Sr3Si2B6O16 [P-1], at 600 K by r2SCAN → median group velocity of heat-carrying phonons along the direction of highest thermal conductivity 2.4 km/s, median lifetime of heat-carrying phonons along the direction of highest thermal conductivity 3.6 ps
ErKTe4 [P4/nbm] by r2SCAN+rVV10 shifted to the HSE06 gap → static refractive index n(0) 3.10, ε_∞ 9.63, n(589 nm) 4.38, long-wavelength birefringence 0.981, refractive-index anisotropy at 589 nm 2.464, threshold energy for direct absorption of 1 per micrometer 1.87 eV
Zr5SbAs2 [I4/mcm] by r2SCAN → stiffness coefficient c11 247 GPa, stiffness coefficient c12 73.6 GPa, stiffness coefficient c13 80.6 GPa, stiffness coefficient c33 225 GPa, stiffness coefficient c44 79.5 GPa, stiffness coefficient c66 78.6 GPa
PbCd2Se2Te [P3m1] by LDA → theoretical smallest direct gap 0.768 eV
BaSi6N8 [Imm2] by r2SCAN (remark: signs depend on the cell's orientation) → Pockels coefficient r33 0.81 pm/V, Pockels coefficient r23 -0.34 pm/V, Pockels coefficient r42 -0.24 pm/V, Pockels coefficient r51 0.17 pm/V, Pockels coefficient r13 -0.12 pm/V
ZrCu2Na2S4 [C2/m], V_S defect, site 4i at 0.2 0 0.2 by DD-RSH-CAM (remark: further charges may be stable) → E(0/+2) - E_VBM 0.98 eV, E_CBM - E(0/+2) 0.14 eV
HfInAgTe3 [Cmcm] by r2SCAN+rVV10 shifted to the HSE06 gap → theoretical absorption onset relative to the band gap 0.19 eV, threshold energy for direct absorption of 10 per micrometer 1.44 eV, α_direct at λ = 589 nm 46 per μm, maximum theoretical PV efficiency for a 0.5-micrometer-thick absorber (direct absorption only) 8.0 %
AlInMgTe4 [I-4], Zn_In defect by r2SCAN+rVV10 with HSE06 band edges (remark: further charges may be stable) → full width at half maximum of the emission band at 300 K for electron capture at charge 0 0.39 eV
Ni9IrPt2 [P4/mmm] by r2SCAN → volume per atom 12 Å^3/atom
MgW4O12 [P1] by r2SCAN+U → electron density-of-states effective mass 3.1 m_0, effective density of states in the conduction band at 300 K 1.4e+20 cm^-3, separation between the lowest conduction band and the next one of the same spin 0.15 eV, hole effective mass m_p* 1.3 m_0, effective hole mass for density of states calculations 2.9 m_0, effective density of states at the valence band edge at 300 K 1.3e+20 cm^-3
AgCd2AlS4 [I-42m] by r2SCAN → Frohlich constant for electrons 0.634, conduction-band polaron binding energy 23 meV, electron polaron effective mass 0.23 m_0, average LO phonon energy 36 meV
Sr2P2S6 [P21/c] by r2SCAN → strongest IR peak position 576 1/cm, integrated intensity of the strongest infrared absorption band 670 km/mol, ΣI_IR 2666 km/mol, highest infrared-active longitudinal optical mode frequency 626 1/cm